First-principles data

1. orthorhombic CoIrZn6 in Pmm2: r2SCAN meta-GGA D(E_F) with spin-orbit interaction 0.37 per eV per atom, cohesive energy with SOC 2.60 eV atom⁻¹
2. tetragonal yttrium niobate(1 0 1) slab in I41/amd: r2SCAN meta-GGA surface IP 6.2 eV